Computed values

film of Ag(110) on KBiS2(10-14) by r2SCAN+rVV10 (remark: this method failed a lab check: work of separation) -> work of separation 1.01 J m⁻²